Calculated properties

[DFT-LDA] cubic perovskite CaTiO₃: unit cell volume = 55.33 Å³, number of atoms in the cell = 5, volume per atom = 11.07 Å³
[DFT (PBEsol)] Sc₂S₂Te (Immm): unit cell volume (10 atoms) = 241.4 Å³, volume per atom = 24.14 Å³
[SCAN] Al₂₈SiC₂₀ (R-3): unit cell volume (hexagonal axes) = 1720 Å³, number of atoms in the cell = 147
[PET-OMat-S+D3(BJ) (machine-learned potential)] ZrSe₂I₂ (C2/m): unit cell volume (Z = 4) = 623.1 Å³, volume per atom = 31.16 Å³
[DFT (PBEsol)] TiWVN₃ (Imm2): unit cell volume (Z = 2) = 111.5 Å³
[r2SCAN meta-GGA] SrCd₅ (P6/mmm): unit cell volume = 150.2 Å³, number of formula units Z = 1, volume per atom = 25.03 Å³
[HSE06 hybrid DFT] Sr₄Au₂AsP (P2/m): unit cell volume = 262.2 Å³, number of formula units Z = 1
[DFT (PBEsol)] Heusler MnFe₂Si: unit cell volume = 170.3 Å³, number of atoms in the cell = 16
[MACE-MPA-0 (machine-learned potential)] murashkoite (FeP): unit cell volume (8 atoms) = 85.17 Å³
[DFT (PBEsol)] Zr₂MoTc (Fm-3m): unit cell volume (Z = 4) = 280.2 Å³, volume per atom = 17.51 Å³
[MACE-MPA-0 (machine-learned potential)] AlGeO3 (P-31m): unit cell volume = 121.8 Å³, number of atoms in the cell = 10
[HSE06 hybrid DFT] Y2Ga3Al3(BO3)8 (P1): unit cell volume (40 atoms) = 371.2 Å³, volume per atom = 9.280 Å³
[DFT-LDA] SnGe₃Si₆ (Imm2): unit cell volume = 426.4 Å³, number of formula units Z = 2, volume per atom = 21.32 Å³
[vdW-DF] Hg₂Zn₂Se₃Te (C2): unit cell volume = 487.3 Å³, number of formula units Z = 2
[rev-vdW-DF2] TlIrBr₆ (R-3): unit cell volume (hexagonal axes) = 678.7 Å³, number of atoms in the cell = 24
[r2SCAN meta-GGA] Nb₂Ta₃Al (R-3m): unit cell volume (hexagonal axes) = 326.6 Å³, number of atoms in the cell = 18
[r2SCAN meta-GGA] Ag₂AlBS₄ (I-42m): unit cell volume (Z = 2) = 298.9 Å³, volume per atom = 18.68 Å³
[DFT (PBEsol)] MnRu3Ir2 (P2/m): unit cell volume = 79.48 Å³, number of atoms in the cell = 6, volume per atom = 13.25 Å³
[PET-OMat-S (machine-learned potential)] PbCdS₂ (Cm): unit cell volume (Z = 6) = 572.8 Å³, volume per atom = 23.87 Å³
[DFT (PBEsol)] SnGe14Si (P3m1): unit cell volume = 374.8 Å³, number of formula units Z = 1
[r2SCAN+rVV10] C₅H₇Cl₂N₅ (Pnma): unit cell volume = 797.2 Å³, number of formula units Z = 4
[DFT-LDA] Pb₅S₂Te₃ (C2/m): unit cell volume = 576.5 Å³, number of atoms in the cell = 20, volume per atom = 28.82 Å³
[r2SCAN meta-GGA] FeTlAs (P-1): unit cell volume = 272.9 Å³, number of atoms in the cell = 12
[SevenNet-0 (machine-learned potential)] Zr₆CoZn (Pm-3): unit cell volume (8 atoms) = 161.3 Å³, volume per atom = 20.16 Å³